Simulation summary

With r2SCAN+rVV10, we obtain for a La₆Ge₂Te₃Se(001) slab [C2/m, monoclinic] (terminated by half a plane of Se over La) a tensile surface stress averaged over directions of 0.3 N/m.